Computed values

Task: estimate the r2SCAN result for CsCl-type CdGd [#221].
Answer: mean Bader atomic volume of gadolinium 21.9 Å^3 and mean Bader atomic volume of cadmium 31.2 Å^3

Task: estimate the r2SCAN+rVV10 with HSE06 band edges result for the zinc-blende BeTe(111)B/rhombohedral Al2O3(0001) heterojunction.
Answer: valence band offset ΔEv (positive if lower in the substrate) 2.69 eV and conduction band offset ΔEc (positive if lower in the substrate) -3.13 eV

Task: estimate the HSE06 result for Fe2HBr8 [#12].
Answer: theoretical smallest direct gap 0.35 eV

Q: What does r2SCAN+rVV10 shifted to the HSE06 gap give for C14H12O2S2 [#2]?
A: The RI (long-wavelength limit) is 1.86, the clamped-ion dielectric permittivity ε(∞) is 3.46, the index of refraction n for 589 nm light is 1.91, the long-wavelength Δn is 0.225, the Δn at 589 nm is 0.250 and the Abbe number is 23.

Task: estimate the r2SCAN result for Bi4AuPd5 [#79].
Answer: NN Pd–Au separation 2.73 Å, nearest-neighbour spacing d(Pd–Pd) 2.78 Å and NN Pd–Bi separation 2.84 Å

Task: estimate the r2SCAN result for Sr2Ca2SbBiO [I4mm] (+1% uniaxial strain along [001]).
Answer: theoretical band gap 1.2 eV

Task: estimate the r2SCAN+rVV10 result for KLiPuBr5 [C2/c].
Answer: hull distance 59 meV atom⁻¹, cohesive energy 3.57 eV per atom, mass density 4.24 g/cc and formation energy with SOC -1.849 eV per atom

Task: estimate the r2SCAN with HSE06 band edges result for a Ti interstitial (Ti(i)) in orthorhombic TiCaO3 (remark: further charges may be stable; By its imaginary polar vibration the perfect crystal would distort at 0 K, and these numbers are for the undistorted form).
Answer: number of unpaired electrons (q = +4) 0.00 and number of unpaired electrons (q = +3) 1

Task: estimate the r2SCAN+rVV10 result for P21/c Co2Al9(101) on P63/mmc Ti2AlC(0001).
Answer: interfacial work of separation 4.07 J/m2, shortest distance across the interface 2.40 Å and contact potential -0.707 eV

Q: What does HSE06 give for a (0 1 1)-oriented surface of aluminium cyclohexaphosphate (AlP3O9) (terminated by AlO3 over P, from the bulk band edges)?
A: The surface electron affinity χ is 1.6 eV.

Q: What does r2SCAN+rVV10 give for RhMgSrBa [#160]?
A: The NN Mg–Rh separation is 2.61 Å, the NN Sr–Mg separation is 3.30 Å and the NN Ba–Rh separation is 3.39 Å.

Task: estimate the r2SCAN+rVV10 result for Re2CuO8 [#2].
Answer: absolute local spin moment on Cu including SOC 0.71 μB and total ms (with SOC) 1.00 μB per formula unit

Q: What does r2SCAN+U give for perovskite FeMn2SbO6?
A: The VB1–VB2 splitting in the spin channel of the VBM is 0.00 eV.

Task: estimate the r2SCAN+rVV10 result for a film of fcc Au(111) on hexagonal Al5C3N(0001) (remark: this method failed a lab check: work of separation).
Answer: interfacial work of separation 1.12 J/m2

Task: estimate the r2SCAN result for ZnPt3Sc4 [#166].
Answer: plasma frequency 4.67 eV, root-mean-square Fermi velocity 5.00 ×10⁵ m/s, bulk resistivity × electron mean free path 12.2 ×10⁻¹⁶ Ω m², min. plasma freq. 4.28 eV, highest plasma frequency ωp in any direction 4.85 eV and figure of merit ρλ along the optimal transport axis 11.3 ×10⁻¹⁶ Ω m²

Q: What does r2SCAN+rVV10 give for Al2Cs3As3 [#11]?
A: The hull distance is 0.0 meV atom⁻¹, the cohesive energy is 3.13 eV per atom and the mass density is 4.49 g/cc.

Task: estimate the r2SCAN result for Al2CuPtNi2Ti2 [#115].
Answer: 3d orbital population per Ti atom (occupied states) 2.9, titanium 3d band centre (filled states only, Fermi level at zero) -2.55 eV, 3d orbital population per Ni atom (occupied states) 8.9, nickel 3d band centre (filled states only, Fermi level at zero) -2.16 eV, 5d orbital population per Pt atom (occupied states) 8.9 and platinum 5d band centre (filled states only, Fermi level at zero) -4.65 eV

Q: What does r2SCAN+rVV10 give for the TiBa3S5(1 1 0) surface [#140] (terminated by half a layer of Ba2S2 over Ba)?
A: The surface energy is 0.8 J/m2.

Task: estimate the r2SCAN result for amorphous hafnium yttrium oxynitride (Hf0.8Y0.2O0.815N0.723) (remark: a learned potential made the glass).
Answer: zero-frequency dielectric constant 22.928

Q: What does r2SCAN give for Ti3MoAl [Cmcm]?
A: The width of the energy range where the principal components of Re ε differ in sign is 0.00 eV and the interband ε2 averaged over 800–2500 nm is 51.

Task: estimate the r2SCAN result for Ru3TiO8 [#14].
Answer: incompressibility 258 GPa

Task: estimate the r2SCAN+rVV10 result for amorphous C-Si (33 at.% Si, balance C, ρ = 2.208 g/cm³) (remark: a learned potential made the glass; this method failed its lab check; its conductivities tend to be low).
Answer: harmonic Allen-Feldman heat conductivity at 300 K 0.977 W m-1 K-1 and heat diffusivity at 300 K 0.561 mm²/s

Q: What does HSE06 give for VNb6Rb2Cl18 [#148]?
A: The theoretical smallest direct gap is 1.56 eV.

Task: estimate the r2SCAN result for Ta2TeO8 [#12].
Answer: hull distance 89 meV atom⁻¹, cohesive energy 5.94 eV per atom, mass density 6.38 g/cc and formation energy with SOC -2.207 eV per atom

Q: What does r2SCAN give for the (101) surface of RhCu2Al7 [P4/mnc]?
A: The WF is 4.1 eV.

In the lab, NbO2 (I41/a) shows a band gap of 0.88 eV.
Task: estimate the r2SCAN result for α-NbO2 [#88].
Answer: non-SOC r2SCAN band gap 0.71 eV

Task: estimate the MACE-MPA-0 (machine-learned potential) result for Cd2AgZr [#123].
Answer: VRH shear modulus G 33.42 GPa, E_Hill 86.21 GPa, elastic tensor component C11 88.55 GPa, elastic tensor component C12 54.72 GPa, elastic tensor component C13 56.65 GPa and elastic tensor component C33 105.3 GPa

Task: estimate the r2SCAN result for PuPdS2 [#14].
Answer: magnetic moment 0.0 Bohr magnetons per atom

Task: estimate the r2SCAN result for Bi3Zr2Sc3 [#193].
Answer: enthalpy of formation -0.6 eV per atom

Q: What does PBEsol+DMFT give for Cu2RuIr3 [#99]?
A: The largest persistent d-electron local moment in the paramagnet is 0.098 μB, the maximum short-time (τ = 0) d-shell moment is 1.579 μB and the quasiparticle mass renormalization is 1.041.

Q: What does r2SCAN shifted to the HSE06 gap give for Ra2PrBiO6 [R-3]?
A: The refractive index perpendicular to the c axis at 589 nm is 2.11 and the index of refraction along c at a wavelength of 589 nm is 2.10.

Task: estimate the r2SCAN result for CrSrHO2 [#123].
Answer: hull distance 0.0 meV atom⁻¹, cohesive energy 4.80 eV per atom and mass density 5.23 g/cc